As2TeSeS (P21/c, monoclinic) | DFT-HSE06 | calculated band gap 1.59 eV